{"formula": "Ga0.969B0.031P", "sg": "F-43m", "case": "random alloy", "xc": "HSE", "gaps to the conduction edge at other points (L) [eV]": 2.52}
{"formula": "W(S1−xOx)2 (x = 0.2565)", "sg": "R3m", "case": "substitutionally disordered alloy", "xc": "HSE", "gaps to the conduction edge at other points (near k = (0.17, 0.17, 0)) [eV]": 1.81}
{"formula": "ScNb0.65Ta0.35O4", "sg": "P2/c", "case": "random alloy", "xc": "HSE", "gaps to the conduction edge at other points (zone-boundary point k = (0.5, 0, 0)) [eV]": 5.61}
{"formula": "Sn(Se1−xOx)2 (x = 0.076)", "sg": "P-3m1", "case": "substitutionally disordered alloy", "xc": "HSE", "gaps to the conduction edge at other points (Γ) [eV]": 1.75}